Mg<sub>5</sub>AgSn<sub>4</sub> (P4/mmm, No. 123), (110) surface, 9.4 Å film by PBEsol -> specific surface energy 0.59 J/m^2
La<sub>2</sub>Rh<sub>2</sub>O<sub>7</sub> (Fd-3m, No. 227), (111) surface by r²SCAN -> specific surface energy 1.00 J/m^2